DFT results

formula, symmetry, functional, N_4d(EF) of Zr in states/(eV·Zr atom), N_3d(EF) of Ni in states/(eV·Ni atom), N_4s(EF) of As in states/(eV·As atom), N_4p(EF) of As in states/(eV·As atom)
Zr2NiAs, Amm2, r²SCAN, 0.96, 0.65, 0.010, 0.045